Computed values

With LDA, we obtain for ordered InSe₀.₂₅S₀.₇₅ (Cm) a formation energy per atom of -0.59 eV per atom.
With r2SCAN, we obtain for WMnRuGa (F4̄3m) a formation energy per atom of -0.08 eV per atom.
With r²SCAN0, we obtain for cubic SrCl₂ a formation energy per atom of -2.90 eV per atom. As measured, it has a formation enthalpy of -828.4 kJ/mol (298 K).
Calculations on Sr₅In₂Bi₆ (Pbam) with r²SCAN+rVV10 yield a formation energy per atom of -0.86 eV per atom.